NiBO3 (R-3) was studied in DFT (PBE), where its total magnetic moment equals 0.00 μB per formula unit.
tetragonal Ta2Cu (I4/mcm, No. 140) was studied in DFT (r2SCAN), where its magnetic moment equals 0.00 μB/formula unit.
Within DFT (r2SCAN), cubic Fe9Rh4Pd3 (Pm-3m, No. 221) is found to have a net magnetic moment of 33.57 μB/formula unit.
Within DFT (PBE), tetragonal Cs3CoBr5 (I4/mcm, No. 140) is found to have a total magnetic moment per formula unit of 0.00 μB.
Within r2SCAN+U, Er2CoPa4O14 (C2/m) (remark: 4f moments left out) is found to have a magnetic moment per formula unit of 0.00 μB.
Within DFT (r2SCAN), TbAsS (Cmce) (remark: 4f moments left out) is found to have a magnetic moment of 0.00 μB per formula unit.
Within r2SCAN+rVV10, orthorhombic zinc sulfide (Pnnm, No. 58) is found to have a net magnetic moment of 0.00 μB per formula unit.
Within DFT (r2SCAN), tetragonal BiSc2O2 (I4/mmm, No. 139) is found to have a total magnetic moment per formula unit of 0.00 μB.
Within r2SCAN+rVV10, orthorhombic TlGeI2Cl (Cmc2_1, No. 36) is found to have a net magnetic moment of 0.00 μB/formula unit.
rhombohedral LiSc2NbO6 (R3, No. 146) was studied in DFT (r2SCAN), where its net magnetic moment equals 0.00 μB/formula unit.
orthorhombic Mg3Ru(SO4)4 (Cmcm, No. 63) was studied in hybrid DFT (HSE06), where its net moment m per formula unit equals 0.00 μ_B.
rhombohedral TaNb2C3 (R3m, No. 160) was studied in DFT (r2SCAN), where its net magnetic moment equals 0.00 μB per formula unit.
Within DFT (r2SCAN), ZnGa (Pnma) is found to have a magnetic moment of 0.00 μB per formula unit.
Within hybrid DFT (HSE06), CdAs2 (P43212) is found to have a magnetic moment per formula unit of 0.00 μB.
Within r2SCAN+rVV10, Cs2SrMgBr6 (P-3m1) is found to have a net magnetic moment of 0.00 μB/formula unit.
Within HSE06+D3, MgSb4Te7 (P-3m1) is found to have a magnetic moment of 0.00 μB per formula unit.
rhombohedral manganese orthotellurate (R3, No. 146) was studied in DFT (PBE), where its magnetic moment equals 5.02 μB/formula unit.
monoclinic Ag3TaSe2S2 (C2, No. 5) was studied in r2SCAN+rVV10, where its total magnetic moment equals 0.00 μB/formula unit.
orthorhombic GaAlGeO5 (Pnnm, No. 58) was studied in DFT (r2SCAN), where its magnetic moment equals 0.00 μB per formula unit.
Within r2SCAN+rVV10, orthorhombic BaIn2Te4 (Cccm, No. 66) is found to have a total spin moment of 0.00 μB/formula unit.
orthorhombic W3Se5S (Cmc2_1, No. 36) was studied in DFT (r2SCAN), where its total magnetic moment per formula unit equals 0.00 μB.
orthorhombic Mn5CP2 (Cmcm, No. 63) was studied in r2SCAN+rVV10, where its magnetic moment equals 0.00 μB/formula unit.
Within r2SCAN+rVV10, Re2RuZn2P3 (Pmc21) is found to have a total magnetic moment of 0.00 μB/formula unit.
Within r2SCAN+U, rhombohedral CoZrBr6 (R3, No. 146) (remark: the magnetic order is undecided) is found to have a total magnetic moment of 0.00 μB per formula unit.
monoclinic VCuBr2F (P2/m, No. 10) was studied in DFT (LDA) (remark: another spin order may be lower), where its total magnetic moment equals 3.00 μB per formula unit.
Cu2Ni3S4 (P-43m) was studied in r2SCAN+rVV10, where its magnetic moment per formula unit equals 0.88 μB.
monoclinic Ca2Ni3Ga (C2/m, No. 12) was studied in DFT (r2SCAN), where its total magnetic moment equals 0.00 μB per formula unit.
Within DFT (r2SCAN), monoclinic Sr4SiI4 (C2/m, No. 12) is found to have a magnetic moment of 0.00 μB/formula unit.
tetragonal ZrAu2 (I4/mmm, No. 139) was studied in LAK, where its magnetic moment per formula unit equals 0.37 μB.
tetragonal Pt4PdNi5 (P4/mmm, No. 123) was studied in DFT (PBEsol), where its total spin moment equals 5.2 μB per formula unit.
Within DFT (r2SCAN), pyrite cobalt disulfide is found to have a net magnetic moment of 1.00 μB per formula unit.
L21 CeCu2In was studied in DFT (r2SCAN), where its total spin moment per formula unit equals 0.44 μB.